Simulation summary

Holes in Nd2O2S (P-3m1, no. 164) was studied in HSE, where its maximum S²σ/τ at room temperature equals 14 ×10¹⁰ W/(m K² s), its maximum S²σ/τ at 600 K equals 31 ×10¹⁰ W/(m K² s) and its maximum S²σ/τ at 900 K equals 45 ×10¹⁰ W/(m K² s).